DFT results

ScP5 (space group P21/m) by HSE => calculated minimum vertical gap between the valence and conduction bands 1.18 eV
K2TlTaSe4 (space group I-42m), -3.6% (001) biaxial strain, out-of-plane dimension fixed by r²SCAN => frequency of the lowest Γ-point optical mode (negative values denote imaginary frequencies) 41.70 cm⁻¹, one-third of the trace of the high-frequency dielectric tensor 5.334, directionally averaged long-wavelength refractive index 2.309, optical birefringence (extraordinary minus ordinary) 0.355
HfZrO4 (hafnium zirconate) (space group Pc), Y at the Hf position paired with Mg at the Hf position, ordered alloy by HSE (remark: Mg_Hf–Y_Hf can rearrange into a lower defect; the host may rearrange around Mg_Hf(+1); a lower state of Mg_Hf(+1) may be missing) => complex binding energy ((Mg_{Hf}-Y_{Hf})⁰ from Mg_{Hf}⁺ + Y_{Hf}⁻, positive if bound) 1.02 eV
BaYCo2O5 (space group P1) by r2SCAN+U => shortest Co–O distance 1.78 angstrom, shortest Y–O distance 2.38 angstrom, shortest Ba–O distance 2.69 angstrom
Cd2SeS (space group R3m) by AMSET without the carriers' screening of phonons (r2SCAN's bands fitted to HSE06's, with spin-orbit coupling) => relative contribution of polar optical phonons to electron scattering in the pure crystal at 900 K 95 %, n-type power factor anisotropy at 900 K (AMSET, best-axis peak over worst-axis value at the same doping) 1.0, maximum n-type power factor along the best axis at 900 K (AMSET) 4.4 μW/(cm K²), AMSET n-type conductivity at 900 K for n = 10¹⁹ cm⁻³ 91 S/cm, electron mobility at n = 10¹⁹ cm⁻³ and 900 K (AMSET) 57 cm²/(V s)
Mg4GaSn2 (space group I4/mmm) by r²SCAN => formation energy per atom -0.07 eV atom⁻¹
Cs2ThAu2Te4 (space group C2/m) by PET-MAD-S 1.6 (machine-learned potential) => frequency of the lowest Γ-point optical mode (negative values denote imaginary frequencies) 18.50 cm⁻¹
In2AlNP2 (space group P1), S substituting for N (next to 4 In), 1 in 4 by WC (remark: doubtful: it includes the strain energy of another functional's geometry) => substitutional energy -1.28 eV
MgHg4Se5 (space group I-4m2) by GGA-PBEsol => atomic volume 28.4 Å³/atom
ZrSi2(010)/Cu2CdSnS4(001) contact by r2SCAN+rVV10 with HSE06 band edges (remark: this method failed a lab check: a barrier's change between two metals on one substrate) => electron injection barrier 0.347 eV, hole injection barrier 0.723 eV
CdO (cadmium(II) oxide) (space group R3m) by GGA-PBEsol => frequency of the lowest Γ-point optical mode (negative values denote imaginary frequencies) 43.91 cm⁻¹
Sr3Au4Ga4 (space group Immm) by r²SCAN => G 20.8 GPa, elastic modulus (E) 56.1 GPa, ν 0.35, ρ 8.47 g/cc, B 60.2 GPa, universal anisotropy factor A_U 0.51
AgCu3Co4O12 (space group Im-3) by r2SCAN+U => real part ε_1 of the complex permittivity for 633 nm light 11, imaginary dielectric function ε_2(633 nm) 5.1
3R-MoS2 (space group R3m), electrons by PBEsol on HSE06 bands with spin–orbit coupling (remark: The mobility isn't shown to be converged with the carriers' mesh of wavevectors; Its two meshes differ by a factor of 1.5 or more, so the mobility and what follows from it may be far off; The power factor isn't converged with the carriers' mesh of wavevectors) => charge-carrier drift mobility μ at a temperature of 300 K 200 cm²/(V s), weighted carrier mobility at room temperature 860 cm²/(V s), diffusivity at room temperature 5.2 cm²/s, carrier momentum relaxation time τ_m at room temperature 74 fs, conductivity effective mass at room temperature 0.64 m₀, DOS effective mass including valley degeneracy at room temperature 2.6 m₀
CoPt2Cu (space group R-3m) by r²SCAN => cobalt electric field gradient (V_zz) 2.52 ×10²¹ V/m², Co-site field-gradient asymmetry parameter 0.00, abs(C_Q) for Co 25.6 MHz, position of the highest-frequency peak in the cobalt NQR spectrum 5.49 MHz, copper electric field gradient (V_zz) -2.16 ×10²¹ V/m², Cu-site field-gradient asymmetry parameter 0.00
MgPt6Pd (space group Fm-3m) by rSCAN => atomic volume 15.2 Å³/atom
NaAuAl2Se4 (space group I-4) by GGA-PBEsol => formation energy per atom -0.70 eV atom⁻¹
KErTe2(11-20) grown on Cu2SnS3(010) by r2SCAN+rVV10 with HSE06 band edges (remark: 4f levels left out) => band offset VBM(film) − VBM(substrate) -0.13 eV, band offset CBM(film) − CBM(substrate) 0.91 eV
C18H15ClN4O2 (space group P-1) by r2SCAN+rVV10 => shortest H–O distance 0.98 angstrom, shortest H–N distance 1.04 angstrom, shortest C–H distance 1.08 angstrom, first-neighbor distance r(N–N) 1.27 angstrom, shortest C–N distance 1.32 angstrom, shortest C–O distance 1.33 angstrom
FeP2TeO8 (space group P-1) by r2SCAN+U => bulk modulus B 19 GPa
Ti4W2Ge3C3 (space group C2/c) by r²SCAN => mean Bader effective charge Q_B of Ti 1.52 e, mean Bader effective charge Q_B of W 1.03 e, mean Bader effective charge Q_B of Ge -0.86 e, mean Bader effective charge Q_B of C -1.86 e
o-hafnium dioxide (space group Pca21), interstitial As atom by r2SCAN with HSE06 band edges => E_ZPL (hole capture, initial charge -1) 3.27 eV, relaxation energy for hole capture in charge state -1 1.35 eV, vertical emission energy for radiative hole capture by the -1 state 1.92 eV, emission FWHM at room temperature for hole capture in charge state -1 0.68 eV
Nb3Fe8Al (space group R3m) by r²SCAN => mean Bader effective charge Q_B of Nb 0.88 e, mean Bader effective charge Q_B of Fe -0.45 e, mean Bader effective charge Q_B of Al 0.93 e
GaAlN2 (space group R-3m) by B1WC => calculated energy gap 3.33 eV
rutile (titania) by GGA-PBEsol => highest phonon frequency at q = 0 for the cell used in the calculation 795.2 cm⁻¹
Co5Ga4Al (space group P4/mmm) by r²SCAN => logarithmic volume derivative of the magnetic moment 2.89, B 183 GPa
Sc3IrAl3Si2 (space group P-62m) by r²SCAN => scandium electric field gradient (V_zz) 1.54 ×10²¹ V/m², Sc-site field-gradient asymmetry parameter 0.85, abs(C_Q) for Sc 8.19 MHz, position of the highest-frequency peak in the scandium NQR spectrum 1.62 MHz, aluminum electric field gradient (V_zz) -2.50 ×10²¹ V/m², Al-site field-gradient asymmetry parameter 0.65
Ca3CrN4 (space group Pmn21) by r²SCAN => atomic volume 15.5 Å³/atom
half-Heusler lithium zinc arsenide, positive charge carriers (holes) by r2SCAN with spin–orbit coupling => S (600 K, doping 1e+18 cm⁻³) 556 uV/K, S (600 K, doping 1e+19 cm⁻³) 360 uV/K, S (600 K, doping 1e+20 cm⁻³) 186 uV/K, S (600 K, doping 1e+21 cm⁻³) 73 uV/K
Ag5Pb (space group R32) by EAM (force field) => frequency of the lowest Γ-point optical mode (negative values denote imaginary frequencies) 45.28 cm⁻¹
SrCa2O3 (space group P-3m1), external pressure of 6 GPa by DFT-LDA => frequency of the lowest Γ-point optical mode (negative values denote imaginary frequencies) 134.8 cm⁻¹, one-third of the trace of the high-frequency dielectric tensor 3.939, directionally averaged long-wavelength refractive index 1.985, optical birefringence (extraordinary minus ordinary) 0.003
Na3Li3Al2F12 (space group Ia-3d) by r²SCAN => B/G ratio 1.74, v_l 5.75 km s⁻¹, shear-wave speed c_s 3.28 km s⁻¹, v_m 3.64 km s⁻¹, T_D 489 K, minimum lattice thermal conductivity 1.4 W/mK